Simulation summary

According to HSE06, Sr4Sn2SbP3 (Cm) has a mixing energy relative to Sr<sub>2</sub>SnSb<sub>2</sub> and Sr<sub>2</sub>SnP<sub>2</sub> in the Cmc21 structure of 13.54 meV per atom. At the r2SCAN level, Mg2RhIn3 (Pmma) shows a λ at the reflectance dip of 480 nm and a reflectivity at the bottom of the spectral dip of 61 %. At the r2SCAN + spin-orbit coupling level, Ti<sub>2</sub>TaMo intermetallic (F-43m) shows a m<sub>L</sub>(Ta) with spins along the a direction of 0.006 μB and a m<sub>L</sub>(Mo) with spins along the a direction of -0.011 μB. According to r2SCAN, o-Cu<sub>5</sub>CsS<sub>3</sub> has an electron effective mass of 0.64 m₀. According to r2SCAN, HgCu<sub>2</sub>GeTe<sub>3</sub>S (Cm) has a V/N of 26.3 Å³/atom. At the r2SCAN level, Pd<sub>4</sub>Pt<sub>4</sub>Zn intermetallic (I4/mmm) shows a K<sub>0</sub> of 216 GPa. According to r2SCAN+U, TlCuS<sub>2</sub>O<sub>8</sub> (P-3) has a formation energy of -1.29 eV/atom. According to r2SCAN+rVV10, the cesium cerium telluride CsCeTe<sub>4</sub> (P4/nbm) (at 300 K) has a 100 × F<sub>cubic</sub>/F<sub>harmonic</sub> at classical thermal displacements of 24, a percent of heat-carrying phonon scattering due to four-phonon processes of 7 and a tunnelling contribution as a percentage of thermal conductivity of 9.